Simulation summary

1. ZnSn2 (C2/m): r²SCAN cell volume 141.2 Å³, number of atoms in the cell 6
2. Pb2ZrTiO6 (Amm2): GGA-PBE conventional cell volume (20 atoms) 288.7 Å³
3. tetragonal LaLiKTe4 (P4/nmm): r2SCAN+rVV10 unit-cell volume 434.8 Å³, number of formula units Z 2
4. GeSi3C3Sn (Pm): LDA volume of the unit cell 216.0 Å³, number of formula units Z 2
5. orthorhombic NiLaGe2 (Pnma): GGA-PBEsol unit cell volume 304.0 Å³, number of atoms in the cell 16
6. orthorhombic Cu3Rh (Pmmm): r²SCAN unit cell volume (4 atoms) 48.61 Å³
7. cubic SnBi (Fm-3m): PET-OMAD-S (machine-learned potential) volume of the unit cell 245.1 Å³, number of formula units Z 4, volume per atom 30.64 Å³
8. trigonal TiWC2 (P31m): r2SCAN+SOC volume of the unit cell (Z = 3) 134.9 Å³
9. tetragonal AlGaPN (P-4m2): PET-OMAD-S (machine-learned potential) volume of the unit cell (8 atoms) 120.6 Å³
10. trigonal Hf2PTe2 (P-3m1): r2SCAN+rVV10 cell volume V (Z = 1) 124.8 Å³, volume per atom 24.97 Å³
11. triclinic Sc3Se5 (P-1): r2SCAN+rVV10 unit cell volume (Z = 4) 769.3 Å³
12. NbMnGaC (P-6m2): GGA-PBEsol volume of the conventional unit cell 99.67 Å³, number of atoms in the cell 8, volume per atom 12.46 Å³
13. YHf2NbO8 (I-4): MACE-MPA-0 (machine-learned potential) conventional cell volume 286.1 Å³, number of formula units Z 2, volume per atom 11.92 Å³
14. tetragonal Al4CoIr5 (P4/mmm): BEEF-vdW conventional cell volume (10 atoms) 136.8 Å³
15. tetragonal Ir4Er5Si10 (P4/mbm): r²SCAN cell volume V (Z = 2) 664.2 Å³
16. orthorhombic VTaB2 (Amm2): r²SCAN cell volume V (Z = 2) 81.36 Å³, volume per atom 10.17 Å³
17. hexagonal Zn2V (P63/mmc): r²SCAN volume of the unit cell (Z = 4) 168.7 Å³, volume per atom 14.06 Å³
18. tetragonal Mn4Ce4SiGe3 (I4mm): r²SCAN cell volume (24 atoms) 457.4 Å³
19. hexagonal NaK5Te3 (P-62m): LDA unit cell volume 359.2 Å³, number of atoms in the cell 9
20. Mg4AgAu5InHg (P2/m): PET-MAD-S 1.6 (machine-learned potential) conventional cell volume (Z = 1) 220.5 Å³
21. MnCoPdNi (Pmm2): GGA-PBEsol unit cell volume (4 atoms) 48.70 Å³, volume per atom 12.18 Å³
22. orthorhombic V5B6 (Cmmm): PET-OMat-S (machine-learned potential) cell volume V 192.8 Å³, number of atoms in the cell 22, volume per atom 8.766 Å³
23. Ca2NiCd3Ga4 (P-4m2): r²SCAN cell volume (Z = 1) 208.6 Å³
24. orthorhombic Tl4CsSb2 (Cmmm): r2SCAN+rVV10 conventional cell volume 487.5 Å³, number of formula units Z 2